With GGA-PBEsol, we obtain for tetragonal Ti4Ga3Hg (I4/mmm) a volume of the unit cell (16 atoms) of 253.1 Å³.
Calculations on SrFe2As2 (I4/mmm) with PBE+U yield a unit cell volume (10 atoms) of 214.4 Å³.
With GGA-PBEsol, we obtain for CoAl3 (P4/mmm) a unit-cell volume of 55.48 Å³ and a number of atoms in the cell of 4.
Calculations on monoclinic Ag16In15AlSe16S16 (C2) with HSEsol yield a cell volume (128 atoms) of 3229 Å³.
Calculations on RbCuMnTeS (C2221) with HSE06 (remark: not the ground state) yield a unit cell volume (20 atoms) of 534.2 Å³.
Calculations on tetragonal TmNi2B2C (I4/mmm) with SevenNet-l3i5 (machine-learned potential) yield a conventional cell volume (Z = 2) of 128.0 Å³.
Calculations on monoclinic In4NP2As (Cm) with r²SCAN yield a conventional cell volume of 374.7 Å³ and a number of atoms in the cell of 16.
Calculations on Ni2InSb (Pmn21) with PET-OMat-S (machine-learned potential) yield a volume of the conventional unit cell of 135.7 Å³ and a number of formula units Z of 2.